Computed values

MnRuBi4 [#10] / r²SCAN (remark: not the ground state) / magnetic moment per formula unit: 4.13 μB
VAl31Bi16Sb16 [C2] / r²SCAN+rVV10 / magnetic moment per formula unit: 0.00 μB
Cr3GeB4 [#47] / PBEsol / total magnetic moment per formula unit: 0.00 μB
Cs2Ca3Ge8 [#12] / r²SCAN / total magnetic moment per formula unit: 0.00 μB
CoWOF6 [#44] / PBE / total spin moment: 0.00 μB per formula unit
In2MnZnF6 [#225] / MN12-SX (remark: other calculations of this phase find no net moment) / magnetic moment: 5.0 μB/formula unit
LiTl3Bi [#107] / r²SCAN+rVV10 / total spin moment per formula unit: 0.00 μB
LiTi2IrSn2 [I-42d] / r²SCAN / total magnetic moment: 0.00 μB per formula unit
La3O3Se [#148] / r²SCAN / magnetic moment: 0.00 μB per formula unit
AgSnZnMnSe4 [C2] / PBEsol (remark: another spin order may be lower) / total magnetic moment per formula unit: 4.07 μB
NiRhPd14 [#38] / r²SCAN / total spin moment: 8.10 μB/formula unit
Ta3SbSe6 [#182] / r²SCAN+rVV10 / net moment m per formula unit: 0.00 Bohr magnetons
Hf4TiN5 [#166] / r²SCAN+rVV10 / net moment per formula unit: 0.00 μB
Ga2Al2C3 [R-3m] / HSE06 / magnetic moment per formula unit: 0.00 μB
CsAlSeI2 [#62] / PBE / magnetic moment: 0.00 μB/formula unit
ZrPtGe [Pnma] / r²SCAN / total magnetic moment per formula unit: 0.00 μB